First-principles data

ilmenite TiSnO₃ by r²SCAN+rVV10 → cell volume per atom 15 Å³/atom
LaMoN3 in Pna21 by r²SCAN → compression modulus 153 GPa
alpha-SrSiO3 in C2/c, Se substituting for Si (site 2 of 2), 1 in 6 by PBEsol → substitution energy 7.7 eV
CuMoO4-III in P-1 by PBEsol+U → optical permittivity ε_opt 6.60, ionic dielectric constant ε_ion 10.5, real part of the refractive index 2.57, birefringence δ 0.448, optical reflectivity at photon energies below Eg 0.193, clamped-ion polarisability 10.4 Å³ per formula unit
Zr₂CuGe₄ in Cmcm by r²SCAN → rms atomic displacement of zirconium per Cartesian direction at 0 K 0.034 Å, rms atomic displacement of copper per Cartesian direction at 0 K 0.043 Å, rms atomic displacement of germanium per Cartesian direction at 0 K 0.039 Å
TiTaNbMo6 in Fmm2 by PBEsol → enthalpy of formation -0.1 eV per atom
defect chalcopyrite CdGa2S4 in I-4 by HSEsol → theoretical Eg 3.3 eV [expt.: band gap = 3.44 eV (298 K, direct; nature of gap disputed, absorption)]
CdZnTeSe in I212121 by r²SCAN+SOC (remark: The undoped crystal's own electrons and holes change the coefficient by 10 μV/K or more up to 10¹⁸ per cm³ at 900 K, and the second set's often at heavier doping and lower temperature too. Those values hang on the gap, and on giving electrons and holes the same relaxation time. r2SCAN usually makes a gap too narrow. HSE06 gives these bands a gap of 1.41 eV) → undoped Seebeck coefficient at 600 K -589 uV/K, undoped Seebeck coefficient at 900 K -391 uV/K